DFT results

At the DFT-r2SCAN level, cubic CaLu2O4 (space group Fd-3m, cubic) shows an average second-order on-site IFC of Ca atoms of 144 N/m, an average second-order on-site IFC of Lu atoms of 254 N/m and an average second-order on-site IFC of O atoms of 165 N/m.
According to r2SCAN+rVV10 with HSE06 band edges, a fcc Cu(111) contact on monoclinic Mg3P2O8(011) (remark: this method failed a lab check: a barrier's change between two metals on one substrate) has an n-type Schottky barrier of 2.90 eV and a p-type Schottky barrier of 4.34 eV.